First-principles data

1. IrSbP (P21/c, monoclinic), Si on the P site, in the growth environment that most promotes this defect: r2SCAN with HSE06 band edges formation energy with Fermi level in mid gap 0.22 eV
2. Ba2YTaO6 (Fm-3m), Ta on Y's site, in the growth that favours it most: r2SCAN with HSE06 band edges (remark: The perfect crystal gains by a distortion that a defect or a carrier set off in another calculation, so it is probably unstable at 0 K, and these numbers are for the undistorted form) formation energy with Fermi level in mid gap -3.24 eV
3. CsNbB2O6 (Pmn21, orthorhombic), B vacancy defect, in the growth environment that most promotes this defect: r2SCAN with HSE06 band edges formation energy with Fermi level in mid gap 3.56 eV
4. MgZn2S3 (Imm2), Al on Zn's site, in the growth that favours it most: r2SCAN with HSE06 band edges formation energy with Fermi level in mid gap -0.43 eV
5. MgGa2SiN4 (I-42m, tetragonal), Al on the Si site, in the growth environment that most promotes this defect: r2SCAN with HSE06 band edges formation energy with Fermi level in mid gap 0.80 eV
6. NaCl-type SrO, F on the O site, in the growth environment that most promotes this defect: r2SCAN with HSE06 band edges (remark: further charges may be stable) formation energy with Fermi level in mid gap -1.17 eV
7. ZnBe3Se4 (P-43m, cubic), Zn-on-Be antisite, in the growth environment that most promotes this defect: r2SCAN with HSE06 band edges formation energy with Fermi level in mid gap 0.08 eV
8. Ag3NbSe2S2 (Cmm2, orthorhombic), Nb vacancy defect, in the growth environment that most promotes this defect: r2SCAN+rVV10 with HSE06 band edges formation energy with Fermi level in mid gap 2.31 eV
9. Ba6SrZr(BO3)6 (R-3, rhombohedral), K on the Ba site, in the growth environment that most promotes this defect: r2SCAN with HSE06 band edges (remark: further charges may be stable) formation energy with Fermi level in mid gap -0.44 eV
10. GaAl3P4 (P-43m, cubic), Si on the Al site, in the growth environment that most promotes this defect: r2SCAN with HSE06 band edges formation energy with Fermi level in mid gap -0.07 eV
11. BiGaTeO6 (P312), N on O's site, in the growth that favours it most: r2SCAN with HSE06 band edges (remark: further charges may be stable) formation energy with Fermi level in mid gap 3.46 eV
12. Ca2VO4Cl (Pbcm, orthorhombic), interstitial H atom, in the growth environment that most promotes this defect: r2SCAN with HSE06 band edges formation energy with Fermi level in mid gap 0.84 eV